Formula, Space group, Case, Method, Cell volume per atom [A^3/atom]
SnCdO₃, P2₁/m, -0.75% uniaxial strain along [010], PBEsol, 15.0